Computed values

compound & symmetry & functional & result \\
\hline
Ag₆SrGe₂ & P4/mmm, No. 123 & r2SCAN & states at the Fermi level per eV per atom of its element (Sr 4d) 0.31; states at the Fermi level per eV per atom of its element (Ag 4d) 0.050; states at the Fermi level per eV per atom of its element (Ge 4s) 0.069; states at the Fermi level per eV per atom of its element (Ge 4p) 0.39 \\
FeMnV₆ & I4/mmm, No. 139 & r2SCAN & states at the Fermi level per eV per atom of its element (V 3d) 0.65; states at the Fermi level per eV per atom of its element (Mn 3d) 0.46; states at the Fermi level per eV per atom of its element (Fe 3d) 0.37 \\